According to r2SCAN and r2SCAN+rVV10, WMoS4 (space group Cmm2) (remark: signs depend on the cell's orientation) has an ions' part of the Pockels coefficient (r13) of -0.08 pm/V, an ions' part of the Pockels coefficient (r51) of -0.07 pm/V, an ions' part of the Pockels coefficient (r33) of 0.11 pm/V, an ions' part of the Pockels coefficient (r23) of 0.05 pm/V and an ions' part of the Pockels coefficient (r42) of 0.01 pm/V. At the r²SCAN level, RbSc(SeO3)2 (space group P6_3mc, no. 186) (remark: signs depend on the cell's orientation) shows an ions' part of the Pockels coefficient (r33) of 0.18 pm/V, an ions' part of the Pockels coefficient (r51) of -0.89 pm/V and an ions' part of the Pockels coefficient (r13) of 0.44 pm/V. According to r2SCAN and r2SCAN+rVV10, Bi3AsS6 (space group Cmc2_1, no. 36) (remark: signs depend on the cell's orientation) has an ions' part of the Pockels coefficient (r33) of 17.7 pm/V, an ions' part of the Pockels coefficient (r13) of -5.73 pm/V, an ions' part of the Pockels coefficient (r42) of -3.95 pm/V, an ions' part of the Pockels coefficient (r51) of -1.32 pm/V and an ions' part of the Pockels coefficient (r23) of -0.66 pm/V. According to r2SCAN and r2SCAN+rVV10, Ba(OH)2·H2O (space group Pmc2_1, no. 26) (remark: signs depend on the cell's orientation) has an ions' part of the Pockels coefficient (r42) of -0.25 pm/V, an ions' part of the Pockels coefficient (r51) of -0.38 pm/V, an ions' part of the Pockels coefficient (r23) of 0.01 pm/V, an ions' part of the Pockels coefficient (r33) of 0.36 pm/V and an ions' part of the Pockels coefficient (r13) of 0.15 pm/V. According to r²SCAN, Y6ZnGe2S14 (space group P3) (remark: signs depend on the cell's orientation) has an ions' part of the Pockels coefficient (r13) of -2.12 pm/V, an ions' part of the Pockels coefficient (r51) of -0.64 pm/V, an ions' part of the Pockels coefficient (r33) of 0.26 pm/V, an ions' part of the Pockels coefficient (r22) of 0.15 pm/V, an ions' part of the Pockels coefficient (r41) of 0.05 pm/V and an ions' part of the Pockels coefficient (r11) of 0.03 pm/V. According to r2SCAN and r2SCAN+rVV10, La5InSe8 (space group I-4, no. 82) (remark: signs depend on the cell's orientation) has an ions' part of the Pockels coefficient (r63) of -0.19 pm/V, an ions' part of the Pockels coefficient (r41) of 0.14 pm/V, an ions' part of the Pockels coefficient (r51) of -0.28 pm/V and an ions' part of the Pockels coefficient (r13) of 0.27 pm/V. At the r²SCAN level, MgZn3S4 (space group P-43m) (remark: signs depend on the cell's orientation) shows an ions' part of the Pockels coefficient (r41) of -0.26 pm/V. At the r²SCAN level, liberite (Li2BeSiO4) (remark: signs depend on the cell's orientation) shows an ions' part of the Pockels coefficient (r11) of 1.03 pm/V, an ions' part of the Pockels coefficient (r31) of -0.58 pm/V, an ions' part of the Pockels coefficient (r21) of -0.47 pm/V, an ions' part of the Pockels coefficient (r53) of -0.38 pm/V, an ions' part of the Pockels coefficient (r62) of -0.39 pm/V and an ions' part of the Pockels coefficient (r51) of -0.06 pm/V. According to r²SCAN, Al2Se3 (space group Cc) (remark: signs depend on the cell's orientation) has an ions' part of the Pockels coefficient (r33) of 0.46 pm/V, an ions' part of the Pockels coefficient (r13) of -0.86 pm/V, an ions' part of the Pockels coefficient (r51) of -0.09 pm/V, an ions' part of the Pockels coefficient (r42) of -0.20 pm/V, an ions' part of the Pockels coefficient (r23) of 0.05 pm/V and an ions' part of the Pockels coefficient (r53) of 0.22 pm/V. According to r²SCAN, Sc2P3N7 (space group P-42_1m, no. 113) (remark: signs depend on the cell's orientation) has an ions' part of the Pockels coefficient (r63) of 0.14 pm/V and an ions' part of the Pockels coefficient (r41) of -0.20 pm/V. According to r2SCAN and r2SCAN+rVV10, C12H6N2O4Pb (space group Pmn2_1, no. 31) (remark: signs depend on the cell's orientation) has an ions' part of the Pockels coefficient (r33) of -6.50 pm/V, an ions' part of the Pockels coefficient (r23) of 4.28 pm/V, an ions' part of the Pockels coefficient (r42) of 1.80 pm/V, an ions' part of the Pockels coefficient (r13) of 1.45 pm/V and an ions' part of the Pockels coefficient (r51) of 0.97 pm/V. At the r²SCAN level, ordered CuIn0.5Al0.5Se1.5S0.5 (space group P1, no. 1) (remark: signs depend on the cell's orientation) shows an ions' part of the Pockels coefficient (r52) of -1.08 pm/V, an ions' part of the Pockels coefficient (r63) of -1.05 pm/V, an ions' part of the Pockels coefficient (r41) of -1.04 pm/V, an ions' part of the Pockels coefficient (r23) of -0.15 pm/V, an ions' part of the Pockels coefficient (r42) of -0.21 pm/V and an ions' part of the Pockels coefficient (r51) of 0.07 pm/V.